Computed values

| Compound | Symmetry | Method | Remark | Result |
|---|---|---|---|---|
| VCrLiF6 | P-31c, No. 163 | r²SCAN | - | cell volume V 190.3 Å³; number of atoms in the cell 18 |
| SnO2 | Fddd, No. 70 | MACE-MPA-0 (machine-learned potential) | - | cell volume V 1127 Å³; number of atoms in the cell 48 |
| ZrSiN2O | Cc, No. 9 | GGA-PBEsol | - | cell volume V (Z = 4) 306.4 Å³ |
| Hf2CoGe | Amm2 | r²SCAN | - | cell volume V 138.2 Å³; number of formula units Z 2 |
| Pd3Na2Se4 | Fmmm, No. 69 | r2SCAN+D3(BJ) | - | cell volume V (Z = 4) 794.2 Å³; volume per atom 22.06 Å³ |
| BIn2N3 | P3m1, No. 156 | MACE-MPA-0 (machine-learned potential) | - | cell volume V (Z = 1) 75.23 Å³ |
| Mn2TaHf | I41/amd, No. 141 | GGA-PBEsol | - | cell volume V 461.6 Å³; number of formula units Z 8; volume per atom 14.43 Å³ |
| CaHSBr | P63mc, No. 186 | GGA-PBEsol | - | cell volume V (8 atoms) 196.3 Å³ |
| Ag2BaGeSSe3 | Cm, No. 8 | MACE-MPA-0 (machine-learned potential) | - | cell volume V 425.9 Å³; number of formula units Z 2 |
| TiBeO3 | Fddd, No. 70 | r²SCAN | - | cell volume V 736.8 Å³; number of atoms in the cell 80 |
| Al4PtNi | I41/amd, No. 141 | r²SCAN | - | cell volume V (24 atoms) 385.2 Å³; volume per atom 16.05 Å³ |
| Pd3Y4Ge | Pmm2, No. 25 | r²SCAN | - | cell volume V 181.4 Å³; number of formula units Z 1; volume per atom 22.67 Å³ |
| Hg3Zn3Se5Te | P3m1 | PET-OMAD-S (machine-learned potential) | - | cell volume V (12 atoms) 317.3 Å³ |
| Pt3Rh5 | I4/mmm | r²SCAN | - | cell volume V (Z = 2) 228.8 Å³; volume per atom 14.30 Å³ |
| Zn2Sc2CP2 | P-6m2, No. 187 | GGA-PBE | - | cell volume V 120.2 Å³; number of formula units Z 1 |
| Zn2GeS4 | I-42m | HSE06+D3 | - | cell volume V (14 atoms) 287.3 Å³; volume per atom 20.52 Å³ |
| Ti3ZrCrN5 | Cm | PET-OMat-S (machine-learned potential) | - | cell volume V 201.0 Å³; number of formula units Z 2 |
| periclase (MgO) | - | GGA-PBEsol | - | cell volume V 74.84 Å³; number of formula units Z 4 |
| TaGaSr2O6 | I4/m, No. 87 | GGA-PBE | - | cell volume V 252.2 Å³; number of atoms in the cell 20 |
| YAu2 | I4/mmm | vdW-DF3-opt2 | - | cell volume V 123.8 Å³; number of formula units Z 2 |
| Ag8Yb | I4/mmm, No. 139 | r²SCAN | - | cell volume V (Z = 2) 333.0 Å³ |
| MgAs2S6 | C2/m | r²SCAN | doubtful: it relaxed to a cell whose proportions differ from the given one's by over 8% | cell volume V (18 atoms) 407.8 Å³ |
| Ga3PAs2 | Pmm2, No. 25 | GGA-PBEsol | - | cell volume V 261.1 Å³; number of atoms in the cell 12 |
| AlInAu2S2Se2 | C2, No. 5 | HSE | - | cell volume V 408.3 Å³; number of formula units Z 2; volume per atom 25.52 Å³ |